Formula & Symmetry & Functional & Result \\
\hline
Pr$_{3}$CoNi intermetallic & Pnnm & DFT-PBE & unit cell volume 503.4 Å³; number of formula units Z 4 \\
NaCl-type SnTe & - & DFT-PBEsol & unit cell volume (Z = 4) 249.1 Å³; volume per atom 31.13 Å³ \\
Zn$_{3}$Hg$_{2}$S$_{4}$Se & I$\bar{4}$m2 & DFT-HSE06 & unit cell volume 456.6 Å³; number of formula units Z 2 \\
tin silicide SnSi$_{5}$ & P3m1 & DFT (LDA) & unit cell volume (Z = 1) 132.2 Å³ \\